{"formula": "HfSn₄S₉Se", "case": "two-dimensional crystal", "xc": "N12-SX", "electron affinity [eV]": 5.28}
{"formula": "ordered InP₀.₄As₀.₆", "sg": "#5", "case": "(100) facet, 4.7 Å thick film", "xc": "GGA-PBEsol", "surface electron affinity [eV]": 4.39}